Crystal, Space group, Method, Result
cubic cadmium zinc sulfide Cd3ZnS4, P-43m, SCAN, unit cell volume 188.0 Å³; number of formula units Z 1
Sc2O3, C2/m, DFT (PBE), unit cell volume 263.8 Å³; number of atoms in the cell 20
monoclinic LaAg4In3Se8O32, C2/m, DFT (r2SCAN), unit cell volume (Z = 2) 1447 Å³
cubic intermetallic ScPd, Pm-3m, optB88-vdW, unit cell volume (2 atoms) 35.88 Å³